Computed values

ordered Cd0.2Zn0.8Se0.8S0.2 (space group #44) by r²SCAN -> orientationally averaged static dielectric constant ε(0) 9.5, average polar optical phonon (POP) energy 31 meV, mean energy of the phonon modes ⟨Eph⟩ 20 meV